{"compound": "ZrMnAl", "space_group": "Imma", "method": "DFT-r2SCAN", "net moment [μB/formula unit]": 2.39}
{"compound": "PbCu2O2", "space_group": "C2/c, No. 15", "method": "r2SCAN+rVV10", "magnetic moment per formula unit [μB]": 0.00}
{"compound": "USTe", "space_group": "P4/nmm, No. 129", "method": "DFT-HSE06", "remark": "another spin order may be lower", "total magnetic moment [μB per formula unit]": 2.01}
{"compound": "Fe3B4", "space_group": "Immm, No. 71", "method": "DFT-r2SCAN", "total spin moment [μB per formula unit]": 0.00}
{"compound": "KFeAgF6", "space_group": "C2, No. 5", "method": "DFT-r2SCAN", "remark": "another spin order may be lower", "net magnetic moment [μB per formula unit]": 4.00}
{"compound": "KBCH6", "space_group": "R3m, No. 160", "method": "DFT-r2SCAN", "total magnetic moment per formula unit [μB]": 0.00}
{"compound": "Ba3GaN3", "space_group": "P2_1/c, No. 14", "method": "HSEsol", "magnetic moment [μB/formula unit]": 0.00}
{"compound": "GdAl", "space_group": "Cmcm", "method": "DFT-r2SCAN", "magnetic moment per formula unit [μB]": 0.00}